DFT results

r²SCAN run on PdThGe in P63mc finished: unit cell volume (Z = 2) = 130.4 Å³
PET-OMat-S (machine-learned potential) run on Ti2TaC in P63/mmc finished: unit cell volume = 115.5 Å³, number of formula units Z = 2, volume per atom = 14.44 Å³
MEAM (force field) run on FeCo in P21/m finished: unit cell volume (4 atoms) = 45.78 Å³, volume per atom = 11.45 Å³
SevenNet-0 (machine-learned potential) run on MgCu2SiO4 in P-3m1 finished: unit cell volume = 87.13 Å³, number of atoms in the cell = 8, volume per atom = 10.89 Å³
GGA-PBEsol run on HAlO2 in R3m finished: unit cell volume (hexagonal axes) = 93.12 Å³, number of formula units Z = 3
r²SCAN run on MgLiKS2 in I-4m2 finished: unit cell volume (Z = 2) = 222.4 Å³
DFT-LDA run on GaScO3 in R3c finished: unit cell volume (hexagonal axes) = 310.7 Å³, number of atoms in the cell = 30
GGA-PBEsol run on ThO2 in P42/mnm finished: unit cell volume = 101.7 Å³, number of formula units Z = 2
r²SCAN run on Pt2NiScLa2C4 in P21/c finished: unit cell volume (Z = 4) = 637.2 Å³
r²SCAN run on Re3Be2Si4 in Immm finished: unit cell volume (18 atoms) = 217.6 Å³
r2SCAN+rVV10 run on BiAuK2Cs2 in P-6m2 finished: unit cell volume = 245.3 Å³, number of formula units Z = 1
GGA-PBE run on OsWTa2 in Fm-3m finished: unit cell volume (16 atoms) = 264.2 Å³, volume per atom = 16.51 Å³
MACE-MPA-0 (machine-learned potential) run on AlGa3PN3 in Pm finished: unit cell volume (Z = 1) = 107.1 Å³
GGA-PBEsol run on SnInHf4 in P4/mcc finished: unit cell volume = 259.8 Å³, number of atoms in the cell = 12
PET-OMat-S (machine-learned potential) run on NbAsO5 in P4/n finished: unit cell volume = 187.3 Å³, number of atoms in the cell = 14
r²SCAN run on Cr3SrK2H12 in R-3m finished: unit cell volume (hexagonal axes) = 652.9 Å³, number of formula units Z = 3
GGA-PBE run on wurtzite InN in P63mc finished: unit cell volume (4 atoms) = 65.30 Å³
r2SCAN+rVV10 run on AlGaAs2O8 in P-1 finished: unit cell volume = 216.2 Å³, number of formula units Z = 2
HSE run on Ni4Pd3Mn in I4/mmm finished: unit cell volume (Z = 2) = 217.2 Å³
r²SCAN run on PdTe2 in Pa-3 finished: unit cell volume = 296.3 Å³, number of atoms in the cell = 12
GGA-PBEsol run on BiIn2SbO8 in Immm finished: unit cell volume (24 atoms) = 310.1 Å³
GGA-PBEsol run on Cd2Pd5Ni in I4/mmm finished: unit cell volume = 240.7 Å³, number of atoms in the cell = 16
GGA-PBE run on Co3Ti3GeSi2 in P-6 finished: unit cell volume (Z = 1) = 119.1 Å³
r²SCAN run on Zr3N4 in Fd-3m finished: unit cell volume (56 atoms) = 763.3 Å³
GGA-PBEsol run on ScCuTe2 in I-42d finished: unit cell volume (16 atoms) = 471.2 Å³, volume per atom = 29.45 Å³
r2SCAN+SOC run on YLuSi2 in Pm finished: unit cell volume (Z = 1) = 83.05 Å³
r²SCAN run on BaB6 in Pm-3m finished: unit cell volume (Z = 1) = 77.70 Å³, volume per atom = 11.10 Å³
PET-OMat-S (machine-learned potential) run on Ga3Co4Hf2 in C2/m finished: unit cell volume = 254.7 Å³, number of formula units Z = 2
MACE-MPA-0 (machine-learned potential) run on Zn3CdO4 in Pm-3m finished: unit cell volume = 89.43 Å³, number of formula units Z = 1, volume per atom = 11.18 Å³
r2SCAN+rVV10 run on GeSe in R-3m finished: unit cell volume (hexagonal axes, Z = 6) = 286.6 Å³
HSE run on PbZrHf in P4/nmm finished: unit cell volume (Z = 2) = 140.8 Å³
DFT-LDA run on AsTe in Fm-3m finished: unit cell volume (Z = 4) = 195.2 Å³, volume per atom = 24.40 Å³